Fe(SO4)2 (space group C2/m) by r2SCAN+U+rVV10 -> average QTAIM atomic volume of Fe 7.5 Å3, average QTAIM atomic volume of S 3.7 Å3, average QTAIM atomic volume of O 15.4 Å3